{"formula": "Cd4S2SeTe", "sg": "#82", "xc": "PET-MAD-S 1.6 (machine-learned potential)", "shear modulus (Hill average) [GPa]": 14.61, "Young's modulus (Hill average) [GPa]": 39.95, "elastic constant C11 [GPa]": 61.01, "elastic constant C12 [GPa]": 44.66, "elastic constant C13 [GPa]": 44.96, "elastic constant C33 [GPa]": 61.27}
{"formula": "LaY2NO2", "sg": "#164", "xc": "MACE-MPA-0 (machine-learned potential)", "shear modulus (Hill average) [GPa]": 79.35, "Young's modulus (Hill average) [GPa]": 199.5, "elastic constant C11 [GPa]": 263.4, "elastic constant C12 [GPa]": 93.02, "elastic constant C13 [GPa]": 84.66, "elastic constant C33 [GPa]": 194.2}